Q: What does r2SCAN give for CaScAlSiO6 [P21/c]?
A: The Sc quadrupolar coupling magnitude is 4.51 MHz, the highest NQR transition frequency for Sc is 0.948 MHz, the aluminum electric field gradient (V_zz) is -2.33 ×10²¹ V/m², the (V_xx − V_yy)/V_zz at the Al site is 0.45, the Al quadrupolar coupling magnitude is 8.27 MHz and the highest NQR transition frequency for Al is 2.39 MHz.